Simulation summary

Q: What does r2SCAN with HSE06 band edges give for pentatantalum trisilicide in contact with silicon(001), with segregated As (remark: this method failed its lab check)?
A: The Ec − EF at the interface is 0.40 eV and the EF − Ev at the interface is 0.72 eV.

Q: What does r2SCAN+rVV10 give for a neutral missing S atom (v_S) in Bi5CuS8 (No. 5) (S-rich)?
A: The formation energy E_f is 1.7 eV.

Task: estimate the r2SCAN result for As2Sc6SiTe3 (No. 12).
Answer: bulk modulus K 77 GPa

Q: What does r2SCAN give for MnPd2Si (No. 63)?
A: The CIELAB lightness L* is 76, the a* (CIELAB colour) is 0.00, the CIE b* is 3 and the CIELAB chroma C* is 3.

Q: What does r2SCAN+rVV10 give for As2Sr2Zn (No. 36) (at 300 K)?
A: The κph ∥ a is 2.2 W/m-K, the lattice thermal conductivity along the b axis is 0.90 W/m-K and the lattice thermal conductivity κl in the c direction is 1.5 W/m-K.

Task: estimate the r2SCAN result for Cu2PdPtSc4 (No. 166).
Answer: Sc 3d partial density of states at the Fermi level per eV per Sc atom 0.75, Pd 4d partial density of states at the Fermi level per eV per Pd atom 0.20, Pt 5d partial density of states at the Fermi level per eV per Pt atom 0.18 and Cu 3d partial density of states at the Fermi level per eV per Cu atom 0.13

Q: What does r2SCAN give for LiAg3Pd3O8 (C2/m)?
A: The average volume per atom is 13 Å³/atom.

Q: What does MACE-MPA-0 (machine-learned potential) give for CGaMnV (No. 164)?
A: The E_form is -0.4 eV per atom.

Q: What does r2SCAN+U give for O4WY (No. 11)?
A: The average volume per atom is 14 Å³/atom.

Q: What does HSE06 give for C15H16N4O4 (No. 20)?
A: The theoretical minimum direct band gap is 3.38 eV and the theoretical band gap including spin-orbit coupling is 3.24 eV.

Q: What does PBEsol give for AlAs2B4Sb3 (No. 44) (+0.75% uniaxial strain along [001])?
A: The lowest q = 0 optical phonon frequency ν_opt (minus sign if imaginary) is 60.00 1/cm.

Task: estimate the r2SCAN result for F6Fr2Pt (No. 164).
Answer: mn* parallel to the (001) plane 5.8 m₀ and electron m* (∥ c) 10 m₀

Task: estimate the HSE06 + SOC result for electrons in BaSr2As4 (Fdd2).
Answer: S (600 K, doping 1e+18 cm⁻³) -552 μV/K, S (600 K, doping 1e+19 cm⁻³) -356 μV/K, S (600 K, doping 1e+20 cm⁻³) -177 μV/K and S (600 K, doping 1e+21 cm⁻³) -73 μV/K

Task: estimate the r2SCAN + SOC result for BiSiTe3 (No. 148) (remark: The undoped crystal's own electrons and holes change the coefficient by 10 μV/K or more up to 10¹⁹ per cm³ at 600 K and up to 10¹⁹ at 900 K, and the second set's often at heavier doping and lower temperature too. Those values, of which some even have their sign reversed, hang on the gap, and on giving electrons and holes the same relaxation time. r2SCAN usually makes a gap too narrow. HSE06 gives these bands a gap of 0.39 eV).
Answer: undoped conductivity σ along lattice vector a divided by scattering time τ at 300 K 0.0032 ×10¹⁸ per Ω m s, undoped conductivity σ along lattice vector a divided by scattering time τ at 600 K 0.16 ×10¹⁸ per Ω m s, undoped conductivity σ along lattice vector a divided by scattering time τ at 900 K 0.84 ×10¹⁸ per Ω m s, relaxation-time-normalized electrical conductivity of the undoped crystal parallel to the c axis at 300 K 0.0012 ×10¹⁸ per Ω m s, relaxation-time-normalized electrical conductivity of the undoped crystal parallel to the c axis at 600 K 0.059 ×10¹⁸ per Ω m s and relaxation-time-normalized electrical conductivity of the undoped crystal parallel to the c axis at 900 K 0.32 ×10¹⁸ per Ω m s

Q: What does r2SCAN give for Sc2InC (P63/mmc)?
A: The band center ε_2p − EF of occupied C states is -2.01 eV.

Task: estimate the r2SCAN+rVV10 result for BaCu2Ni(11-20) surface (No. 166) (6.2 Å film).
Answer: density of states within about 0.2 eV of the Fermi energy 0.668 states/eV per atom

Q: What does r2SCAN give for K2LiCoH6 (P-3m1)?
A: The √⟨u²⟩ per Cartesian component for K at 298 K is 0.149 angstrom, the √⟨u²⟩ per Cartesian component for Li at 298 K is 0.138 angstrom, the √⟨u²⟩ per Cartesian component for Co at 298 K is 0.112 angstrom and the √⟨u²⟩ per Cartesian component for H at 298 K is 0.175 angstrom.

Task: estimate the r2SCAN+U result for AlCrTiO6 (P42nm).
Answer: EFG Vzz (Al) 0.50 ×10²¹ V/m², η of the EFG at Al 0.77, absolute value of eQV_zz/h at the aluminum nucleus 1.79 MHz, highest ν_NQR(Al) 0.492 MHz, EFG Vzz (Cr) 6.31 ×10²¹ V/m² and η of the EFG at Cr 0.07

Task: estimate the r2SCAN+rVV10 result for Ba2HCl3 (Ibam).
Answer: convex hull distance ΔE_hull 58 meV per atom, cohesive energy per atom 4.20 eV per atom and ρ 3.94 g/cm3

Q: What does HSE06 give for bismuth niobate (BiNbO4) (No. 15)?
A: The E_form is -2.1 eV per atom.

Task: estimate the r2SCAN with hybrid band edges result for a-La0.5Sr0.5O0.76N0.33 deposited on 4H-SiC (remark: a learned potential made the glass; this method failed a lab check: barrier for electrons).
Answer: electron barrier height -0.683 eV

Task: estimate the r2SCAN result for a neutral Ca-on-Pt antisite in CaRuPtSi2 (I-4m2) (25-atom cell, from the pure elements).
Answer: formation energy E_f 4.9 eV

Task: estimate the HSE06 + SOC result for cinnabar-type mercury selenide.
Answer: intrinsic a-axis thermopower at 900 K -306 μV/K and c-axis Seebeck coefficient αc (undoped, T = 900 K) -697 μV/K

Task: estimate the r2SCAN result for HgNSc3 (No. 221).
Answer: G 95 GPa and modulus of elasticity 225 GPa

Task: estimate the r2SCAN result for Cu3Pt (No. 139).
Answer: mean atoms-in-molecules (AIM) charge on Pt -0.69 e and mean atoms-in-molecules (AIM) charge on Cu 0.23 e

Q: What does r2SCAN give for HfInS2 (No. 166)?
A: The bandwidth of hyperbolic dispersion is 1.12 eV and the mean ε2 over 800–2500 nm (interband only, no Drude term) is 14.

Task: estimate the r2SCAN result for Ac2ClH2P (No. 164).
Answer: bulk modulus K 56 GPa

Q: What does MACE-MPA-0+D3(BJ) (machine-learned potential) give for H6OsTh (No. 166)?
A: The average volume per atom is 8 Å³/atom.

Q: What does r2SCAN give for AuLa2O2 (No. 139)?
A: The La 5d partial density of states at the Fermi level per eV per La atom is 0.35, the La 4f partial density of states at the Fermi level per eV per La atom is 0.052, the Au 5d partial density of states at the Fermi level per eV per Au atom is 0.026 and the O 2p partial density of states at the Fermi level per eV per O atom is 0.027.

Q: What does HSE06+D3 give for F4H2Hg (No. 12) (at 3 GPa)?
A: The lowest q = 0 optical phonon frequency ν_opt (minus sign if imaginary) is 107.3 1/cm.

Task: estimate the r2SCAN + SOC result for holes in Mo2N7Sr5 (No. 2) (remark: The undoped crystal's own electrons and holes change the coefficient by 10 μV/K or more up to 10¹⁸ per cm³ at 900 K, and the second set's often at heavier doping and lower temperature too. Those values hang on the gap, and on giving electrons and holes the same relaxation time. r2SCAN usually makes a gap too narrow. HSE06 gives these bands a gap of 2.09 eV; The holes are so heavy that they may hop rather than move in bands, which the calculation assumes).
Answer: S (300 K, doping 1e+18 cm⁻³) 669 μV/K, S (300 K, doping 1e+19 cm⁻³) 470 μV/K, S (300 K, doping 1e+20 cm⁻³) 272 μV/K and S (300 K, doping 1e+21 cm⁻³) 65 μV/K

Q: What does HSE06 give for Sr5CaAg4Hg2 (C2/m)?
A: The average volume per atom is 31 Å³/atom.